compound & symmetry & case & functional & phonon frequency below which 50% of the heat is carried for a grain size of 100 nm [cm⁻¹] & phonon frequency below which 90% of the heat is carried for a grain size of 100 nm [cm⁻¹] \\
\hline
alpha-MoHg$_2$O$_4$ & C2/c & at a temperature of 600 K & r2SCAN+rVV10 & 38 & 595 \\
GdCsP$_4$O$_{12}$ & P2$_1$/c & at a temperature of 600 K & r²SCAN & 56 & 784 \\
ScSnMoO6 & P42nm & at 300 K & r2SCAN+U & 105 & 251 \\
cubic K$_2$CsSb & - & at a temperature of 300 K & r2SCAN+rVV10 & 35 & 107 \\
CuMnIn4S8 & R3m & at 600 K & r²SCAN & 43 & 116 \\
Mo$_2$Ca$_3$O$_7$ & Cc & at a temperature of 600 K & r2SCAN+U & 72 & 237 \\
TiScSbO$_6$ & P$\bar{3}$1c & at a temperature of 600 K & r²SCAN & 86 & 279 \\
Li2In2SiS6 & Cc & at 600 K & r²SCAN & 34 & 86 \\
Mo$_3$Gd$_2$O$_{12}$ & C2/c & at a temperature of 300 K & r²SCAN & 69 & 454 \\
Ca$_3$Li$_4$Si$_2$N$_6$ & C2/m & at a temperature of 600 K & r²SCAN & 138 & 565 \\
MgFeC$_2$O$_6$ & P$\bar{1}$ & at a temperature of 300 K & r2SCAN+U & 132 & 265 \\
CrInLa$_3$S$_7$ & P1 & at a temperature of 300 K & r²SCAN & 32 & 91 \\